Q: What does r2SCAN+rVV10 give for rhombohedral AlF3(01-12) on top of cubic RbBr(100)?
A: The work of separation is 0.340 J/m², the shortest distance across is 2.58 Å and the interface dipole is 1.45 eV.

Task: estimate the r2SCAN+rVV10 result for B1 HoS(100) on top of fcc Cu(110), fit 3.
Answer: work of separation 1.76 J/m², shortest distance across 2.52 Å and contact potential -2.14 eV

Task: estimate the r2SCAN+rVV10 result for rhombohedral BaTiF6(11-20) on top of rhombohedral GeSb2Te4(0001).
Answer: work of separation 0.193 J/m², shortest distance across 3.07 Å and interface dipole 0.0988 eV

Task: estimate the r2SCAN+rVV10 result for monoclinic LaTaO4(100) on top of cubic SiGe(110).
Answer: work of separation 1.05 J/m², shortest distance across 1.73 Å and interface dipole -2.04 eV

Task: estimate the r2SCAN+rVV10 result for cubic YSb(100) on top of hexagonal BaNiO3(11-20) (remark: this method failed a lab check: work of separation).
Answer: work of separation 1.83 J/m²

Q: What does r2SCAN+rVV10 give for orthorhombic NiFe2O4(100) [spinel (110)] on top of cubic Cu3TaSe4(110)?
A: The work of separation is 1.26 J/m², the shortest distance across is 1.92 Å and the interface dipole is 0.55 eV.

Task: estimate the r2SCAN+rVV10 result for P4/mmm FePt(001) on Pnma MoO3(100) (remark: this method failed a lab check: work of separation).
Answer: work of separation 2.05 J/m²

Q: What does r2SCAN+rVV10 give for Cmcm Sr2Ta2O7(010) on P-3m1 BaMg2Sb2(0001)?
A: The work of separation is 0.94 J/m², the shortest distance across is 2.03 Å and the interface dipole is -0.94 eV.

Q: What does r2SCAN+rVV10 give for TiSi2(001) [Cmcm] on top of monoclinic HfO2(10-1) (remark: this method failed a lab check: work of separation)?
A: The work of separation is 1.31 J/m².

Task: estimate the r2SCAN+rVV10 result for Fm-3m ThSe(100) on P42/mnm IrO2(110).
Answer: work of separation 4.46 J/m², shortest distance across 2.09 Å and contact potential -2.94 eV

Q: What does r2SCAN+rVV10 give for trigonal PtSe2(0001) on top of hexagonal ZnS(10-10) [4H polytype], fit 3 (remark: this method failed a lab check: work of separation)?
A: The work of separation is 0.400 J/m².

Q: What does r2SCAN+rVV10 give for hexagonal LaCu2(10-11) on top of tetragonal Sn(100)?
A: The work of separation is 1.95 J/m², the shortest distance across is 2.59 Å and the contact potential is -0.92 eV.